| Compound | Symmetry | Functional | Unit cell volume [Å³] | Number of formula units Z | Volume per atom [Å³] |
|---|---|---|---|---|---|
| Sr3CdO4 | Cmmm | r²SCAN | 256.6 | 2 | 16.04 |